Calculated properties

Formula  Symmetry  Theory  Result
Ni2Ga2Sn  P-3m1  PET-OMat-S (machine-learned potential)  GH 42.21 GPa; Hill-averaged Young's modulus 111.8 GPa; elastic stiffness c11 155.6 GPa; elastic stiffness c12 83.04 GPa; elastic stiffness c13 64.37 GPa; elastic stiffness c33 226.5 GPa
TaNbPd3  Cmcm  PET-OMAD-S (machine-learned potential)  GH 80.46 GPa; Hill-averaged Young's modulus 210.8 GPa; Hill-averaged Poisson ratio 0.310; vL (polycrystal) 4.798 km s⁻¹; isotropic aggregate VS 2.519 km s⁻¹; ΘD (elastic) 336.1 K
Rb2CdF2Br2  I4/mmm  SevenNet-0 (machine-learned potential)  GH 6.91 GPa; Hill-averaged Young's modulus 18.25 GPa; elastic stiffness c11 38.20 GPa; elastic stiffness c12 21.84 GPa; elastic stiffness c13 5.79 GPa; elastic stiffness c33 22.01 GPa
Po2Bi2S  R-3m  DFT-LDA  GH 23.78 GPa; Hill-averaged Young's modulus 60.87 GPa; elastic stiffness c11 87.91 GPa; elastic stiffness c12 26.80 GPa; elastic stiffness c13 33.34 GPa; elastic stiffness c33 57.49 GPa